First-principles data

Task: estimate the r2SCAN result for Sn2Te2SeS (Pm).
Answer: mean Sn-site bond distance (CN = 6) 2.810 Å